Simulation summary

cubic NbCo5 [F-43m, #216], at 6 GPa; HSE06 hybrid DFT (remark: doubtful: the run may have ended in a false, metastable or unconverged electronic or spin state); lowest ω_opt(Γ) (< 0 if imaginary): -355.5 cm⁻¹
rhombohedral ZrGeO3 [R-3, #148]; AMSET (on r2SCAN's bands); electron mobility in the cell: 28.0 cm²/Vs; hole drift mobility in the PV cell: 53.7 cm²/Vs
Fm-3m HoAs(100) on Pm-3m ScF3(100); r2SCAN+rVV10; shortest distance across the interface: 2.24 angstrom; dipole potential step across the interface: 0.07 eV
Sc2PdAg [P4/mmm]; DFT (PBEsol); formation energy per atom: -0.6 eV per atom
Hf2BN [Cmcm]; r2SCAN meta-GGA; C44: 156 GPa; C55: 210 GPa; C66: 138 GPa
hexagonal Rb6Si10O23 [P-62m, #189]; r2SCAN meta-GGA; hole effective mass along the c axis: 2.3 m_0
monoclinic Sr4LaFe4CrO15 [Cm, #8]; r2SCAN+U shifted to the HSE06 gap; theoretical onset energy in excess of the band gap Eg: 0.00 eV; direct absorption onset at α = 10 μm⁻¹: 1.40 eV; α_direct at λ = 589 nm: 26 per μm; limiting efficiency of a 0.5-micrometre-thick solar cell based on the direct absorption spectrum: 32.8 %
orthorhombic Sc2Ni4Zn5 [Fmmm, #69]; r2SCAN meta-GGA; occupation n_3d per Sc atom: 2.0; occupied Sc 3d band center relative to the Fermi level: -1.86 eV; occupation n_3d per Ni atom: 9.0; occupied Ni 3d band center relative to the Fermi level: -1.66 eV; occupation n_3d per Zn atom: 10; occupied Zn 3d band center relative to the Fermi level: -7.47 eV
cubic copper(III) fluoride (CuF3) [Im-3, #204]; r2SCAN and HSE06; ε_inf: 4.15; ionic dielectric constant ε_ion: 2.77; refractive index n: 2.04; n_max − n_min: 0.000; normal-incidence reflectivity from ε∞: 0.116; clamped-ion polarisability: 5.70 Å³ per formula unit
monoclinic CsTl2NpCl6 [P21/c, #14], Mössbauer hyperfine parameters of 237Np; r2SCAN meta-GGA; isomer shift (IS) at the Np site relative to NpAl2: 30 mm/s
trigonal Ti2Co3Ga [P-3m1, #164]; r2SCAN meta-GGA; net magnetic moment μ: 0.3 μ_B/atom
rhombohedral Ba2Ni2Si [R-3m, #166]; r2SCAN+rVV10; (Vxx − Vyy)/Vzz at the Ni site: 0.00